{"compound": "LaAsO4", "space_group": "I41/a", "method": "r²SCAN+rVV10", "largest acousto-optic figure of merit for longitudinal sound [10⁻¹⁵ s³/kg]": 0.42, "largest Brillouin figure n⁷p²/ρv [10⁻⁹ m² s/kg]": 16.3, "change of the mean refractive index with pressure [10⁻³ per GPa]": 1.10, "largest stress-optic coefficient [per TPa]": 8.40}
{"compound": "AuAsO4", "space_group": "C2/c", "method": "r²SCAN+rVV10", "largest acousto-optic figure of merit for longitudinal sound [10⁻¹⁵ s³/kg]": 51.04, "largest Brillouin figure n⁷p²/ρv [10⁻⁹ m² s/kg]": 516, "change of the mean refractive index with pressure [10⁻³ per GPa]": 27.18}
{"compound": "Ti2ON2", "space_group": "P1", "method": "r²SCAN+rVV10", "largest acousto-optic figure of merit for longitudinal sound [10⁻¹⁵ s³/kg]": 0.70, "largest Brillouin figure n⁷p²/ρv [10⁻⁹ m² s/kg]": 208, "change of the mean refractive index with pressure [10⁻³ per GPa]": 0.46, "largest stress-optic coefficient [per TPa]": 7.70}